Simulation summary

Q: What does r2SCAN give for CdGePAs (R3m)?
A: The unit cell volume (hexagonal axes, 12 atoms) is 294.6 Å³ and the volume per atom is 24.55 Å³.

Q: What does rVV10 give for ZrS2 (C2/m)?
A: The unit cell volume (12 atoms) is 280.2 Å³.

Task: estimate the LDA result for V4TeSe (Imma).
Answer: unit cell volume 400.0 Å³ and number of atoms in the cell 24

Q: What does r²SCAN+rVV10 give for C22H15NOS (P-1)?
A: The unit cell volume (80 atoms) is 775.2 Å³.